Crystal & Space group & Method & Remark & Result \\
\hline
L12 MnNi3 & Pm-3m & SCAN & - & magnetic moment per formula unit 5.58 μB \\
Zr2Ir3Si5 & Ibam, No. 72 & DFT (r2SCAN) & - & net magnetic moment 0.00 μB per formula unit \\
Li4TiS4 & P6_3mc, No. 186 & r2SCAN+D4 & - & magnetic moment 0.00 μB/formula unit \\
Cd4OF6 & P4_2/nmc, No. 137 & DFT (r2SCAN) & - & magnetic moment per formula unit 0.00 μB \\
VSTe & P3m1, No. 156 & DFT-LDA & other calculations of this phase find no net moment & net magnetic moment 1.09 μB/formula unit \\
Rb3AuHfF6 & P4/mbm & DFT (r2SCAN) & - & net magnetic moment 0.00 μB/formula unit \\
CoCu2 & P-3m1 & DFT (PBEsol) & - & net moment 1.43 μB/formula unit \\
ZnMnO3 & Cmcm, No. 63 & DFT (PBEsol) & another spin order may be lower & net magnetic moment 2.98 μB per formula unit \\
ZnSi2S5 & C222, No. 21 & DFT (r2SCAN) & - & total spin moment 0.00 μB per formula unit \\
Ti2WCo9 & P-3m1, No. 164 & DFT (r2SCAN) & - & net moment per formula unit 6.5 μB \\
Cs2AuSb & Fm-3m, No. 225 & DFT (PBE) & - & net magnetic moment 2.0 μB/formula unit \\
Rb2K2RuO4 & C2/m, No. 12 & DFT (r2SCAN) & - & total spin moment per formula unit 0.00 μB \\